r2SCAN with HSE06 band edges gives Cr(La) in hexagonal La2O3 a unpaired electrons (charge +3) of 0.00, a unpaired electrons (charge +2) of 1, a unpaired electrons (charge +1) of 2, a unpaired electrons (charge 0) of 3, a unpaired electrons (charge -1) of 4 and a unpaired electrons (charge -2) of 5.

r2SCAN+rVV10 gives PtSe4 (P21/c, No. 14) (at 600 K) a cubic forces at classical thermal displacements percent of harmonic of 23, a four phonon percent of heat carrying phonons scattering of 12 and a tunnelling percent of conductivity of 4.

r2SCAN+rVV10 predicts that WBa3N3 (P63/m, No. 176) has a field gradient Vzz (Ba) of 7.41 ×10²¹ V/m², a field gradient's asymmetry (Ba) of 0.26, a quadrupole coupling size (Ba) of 42.3 MHz, a highest NQR line (Ba) of 21.4 MHz, a field gradient Vzz (W) of 77.7 ×10²¹ V/m² and a field gradient's asymmetry (W) of 0.00.

HSE gives NbTaP2O10 (Amm2, No. 38) (remark: without LO-TO splitting) a highest zone-center phonon of 1120 cm⁻¹.

r²SCAN predicts that AuCoHf4P2 (Pm, No. 6) has a states at Fermi level with spin-orbit coupling of 0.38 per eV per atom.

GGA-PBEsol gives monoclinic Ga2O3 (+2.4% biaxial strain in the (100) plane) an energy relative to the unstrained cell of 8.555 meV/atom and a mean in-plane stress, positive in tension of 5.353 GPa.

r2SCAN with HSE06 band edges gives a crystalline WZr gate electrode on a-Al2O3, interfacial oxygen 2 nm⁻² (remark: a learned potential made the glass; doubtful) a hole barrier of 4.567 eV.

r²SCAN predicts that MgB12 (Fm-3m, No. 225) has a r2SCAN gap without the coupling of 0.56 eV.